First-principles data

Q: What does r2SCAN give for a self-trapped electron in Bi2W2O9 (space group Pbcn)?
A: The self-trapping energy is 0.20 eV, the level position below the CBM is 0.94 eV and the lattice deformation energy is 0.74 eV.

Task: estimate the r2SCAN result for hole self-trapping in orthorhombic HfLiRbS3 (space group Cmcm, No. 63).
Answer: self-trapping energy 0.05 eV, level energy relative to the VBM (E − E_VBM) 1.13 eV and lattice deformation energy 1.08 eV